First-principles data

Crystal & Space group & Theory & Result & expt. \\
\hline
KTlSe$_{2}$ & I$\bar{4}$2d & r2SCAN & density ρ 4.89 g/cm3; E$_{hull}$ (compound itself excluded from the hull) 42 meV per atom; cohesive energy 2.76 eV atom⁻¹ & - \\
half-Heusler TiNiSi & - & PBEsol & density ρ 5.327 g/cm3; average distance from each atom to its closest neighbor 2.389 Å; unit-cell parameter a 5.517 Å; average distance from the Si site to its 4 nearest neighbors 2.389 Å & - \\
AcMnGe & Pnma & r2SCAN & density ρ 7.69 g/cm3; E$_{hull}$ (compound itself excluded from the hull) 70 meV per atom; cohesive energy 4.08 eV atom⁻¹; Fermi-level density of states 0.56 per eV per atom & - \\
YNbN$_{2}$ & R$\bar{3}$m & PBE & density ρ 7.06 g/cm3; E$_{hull}$ (compound itself excluded from the hull) 54 meV per atom; cohesive energy 6.80 eV atom⁻¹; Fermi-level density of states 0.39 per eV per atom & - \\
MgP$_{4}$ & P2$_{1}$/c & r²SCAN+rVV10 & density ρ 2.52 g/cm3; E$_{hull}$ (compound itself excluded from the hull) -111 meV per atom; cohesive energy 3.60 eV atom⁻¹ & density 2.56 g/cm³ (CdP4 type, powder, directly measured density) \\
Li$_{8}$HfO$_{6}$ & R$\bar{3}$ & r2SCAN & density ρ 4.17 g/cm3; E$_{hull}$ (compound itself excluded from the hull) -1 meV per atom; cohesive energy 4.80 eV atom⁻¹ & - \\
GdBiSe$_{3}$ & R3m & r²SCAN+rVV10 & density ρ 6.92 g/cm3; E$_{hull}$ (compound itself excluded from the hull) 54 meV per atom; cohesive energy 4.24 eV atom⁻¹ & - \\
Li2AgSb & F-43m & r2SCAN & density ρ 5.58 g/cm3; E$_{hull}$ (compound itself excluded from the hull) -7 meV per atom; cohesive energy 2.64 eV atom⁻¹ & - \\
Na2MnTe2 & Ibam & r²SCAN+rVV10 & density ρ 4.12 g/cm3; E$_{hull}$ (compound itself excluded from the hull) -32 meV per atom; cohesive energy 3.08 eV atom⁻¹ & - \\
KTaF$_{6}$ & P4$_{2}$/mcm & r²SCAN+rVV10 & density ρ 4.28 g/cm3; E$_{hull}$ (compound itself excluded from the hull) -31 meV per atom; cohesive energy 5.35 eV atom⁻¹ & - \\
rhombohedral BaTiO$_{3}$ & - & PBE & density ρ 5.79 g/cm3; E$_{hull}$ (compound itself excluded from the hull) -25 meV per atom; cohesive energy 6.41 eV atom⁻¹ & BaTiO3 (phase II): density 6.02 g/cm³ (calculated density, as from X-ray cell) \\
Ti$_{4}$C$_{3}$S & P6$_{3}$/mmc & r2SCAN & density ρ 4.77 g/cm3; E$_{hull}$ (compound itself excluded from the hull) 11 meV per atom; cohesive energy 6.76 eV atom⁻¹; Fermi-level density of states 0.20 per eV per atom & - \\
Hg$_{2}$AlF$_{4}$ & I4/mmm & PBE & density ρ 7.50 g/cm3; E$_{hull}$ (compound itself excluded from the hull) 90 meV per atom; cohesive energy 3.47 eV atom⁻¹; Fermi-level density of states 0.17 per eV per atom & - \\
AlPO4 & Cmcm & r2SCAN & density ρ 3.50 g/cm3; E$_{hull}$ (compound itself excluded from the hull) 55 meV per atom; cohesive energy 5.86 eV atom⁻¹ & AlPO4 (berlinite, P3121): density 2.65 g/cm³ \\
Ba$_{3}$In$_{2}$O$_{5}$I$_{2}$ & I4/mmm & r²SCAN+rVV10 & density ρ 6.23 g/cm3; E$_{hull}$ (compound itself excluded from the hull) 15 meV per atom; cohesive energy 4.76 eV atom⁻¹ & - \\
chalcopyrite CuInSe$_{2}$ & - & PBE & density ρ 5.49 g/cm3; E$_{hull}$ (compound itself excluded from the hull) -43 meV per atom; cohesive energy 3.21 eV atom⁻¹; Fermi-level density of states 0.01 per eV per atom & density 5.77 g/cm³ (chalcopyrite), cohesive energy 3.239 eV per atom (heat of atomization) \\
LuNi$_{2}$Ga$_{2}$ & I4/mmm & r2SCAN & density ρ 9.194 g/cm3; average distance from each atom to its closest neighbor 2.483 Å; unit-cell parameter a 3.948 Å; average distance from the Ga site to its 5 nearest neighbors 2.370 Å & - \\
Li$_{2}$PtAg$_{2}$ & R$\bar{3}$m & r2SCAN & density ρ 9.22 g/cm3; E$_{hull}$ (compound itself excluded from the hull) 49 meV per atom; cohesive energy 3.21 eV atom⁻¹; Fermi-level density of states 0.29 per eV per atom & - \\
Cs$_{3}$BiTe$_{4}$ & Cmc2$_{1}$ & PBE & density ρ 4.51 g/cm3; cohesive energy 2.44 eV atom⁻¹ & - \\
RbNiMoF$_{6}$ & F$\bar{4}$3m & r2SCAN & density ρ 4.35 g/cm3; E$_{hull}$ (compound itself excluded from the hull) 45 meV per atom; cohesive energy 4.39 eV atom⁻¹ & - \\
Mn3Cl8 & C2/m & r²SCAN+rVV10 & density ρ 2.97 g/cm3; cohesive energy 3.36 eV atom⁻¹; Fermi-level density of states 0.149 per eV per atom & - \\
Na$_{2}$TcCl$_{6}$ & R$\bar{3}$ & r²SCAN+rVV10 & density ρ 2.75 g/cm3; cohesive energy 3.42 eV atom⁻¹ & - \\
LiWSbO6 & P312 & r²SCAN+rVV10 & density ρ 7.31 g/cm3; E$_{hull}$ (compound itself excluded from the hull) 67 meV per atom; cohesive energy 5.36 eV atom⁻¹ & - \\
LiAgTe$_{2}$F$_{10}$ & C2/c & r²SCAN+D4 & density ρ 4.74 g/cm3 & - \\